| crystal | symmetry | theory | volume [Å³/atom] |
|---|---|---|---|
| Y-Au-Al compound YAuAl | Pnma, orthorhombic | r2SCAN | 20.7 |
| Ru-Rh compound Ru3Rh | P-6m2, hexagonal | r2SCAN | 13.6 |